orthorhombic AgHf₂TeO₈ (space group Cmmm) | r²SCAN | Vzz at the Ag nucleus: 12.0 ×10²¹ V/m² | Ag-site field-gradient asymmetry parameter: 0.22 | Vzz at the Hf nucleus: 21.5 ×10²¹ V/m² | Hf-site field-gradient asymmetry parameter: 0.28 | magnitude of e²qQ/h at the Hf site: 1754 MHz | highest pure quadrupole resonance frequency of hafnium: 373 MHz
orthorhombic K₂TlTe₂ (space group Ibam) | r2SCAN+rVV10 | spectral extent of optical hyperbolicity: 0.24 eV | interband ε2 averaged over 800–2500 nm: 1.8